First-principles data

Crystal	Symmetry	System	Theory	Result
Bi2Ge3Te6	R3m	-	r2SCAN+D4	reflectance at 633 nm 64 %; share of sunlight that a flat surface absorbs 38 %; transmittance of daylight through a film 10 nm thick 8 %
Ba3MoN3	P6_3/m	wavelength: 633, thickness: 10	r2SCAN+rVV10	reflectance at 633 nm 22 %; plasmonic quality −ε1/ε2 at 633 nm 0.00; lightness L* 58; redness a* -6; yellowness b* -2; chroma C* 6
Ir3Se8	R-3	-	DFT-r2SCAN	reflectance at 633 nm 43 %; plasmonic quality −ε1/ε2 at 633 nm 0.00; contrast of the reflectance between polarisations at 633 nm 9 points
CaAs	P-62m	wavelength: 633, thickness: 10	DFT-PBEsol	reflectance at 633 nm 42 %; plasmonic quality −ε1/ε2 at 633 nm 0.00; lightness L* 72; redness a* 1; yellowness b* -2; chroma C* 2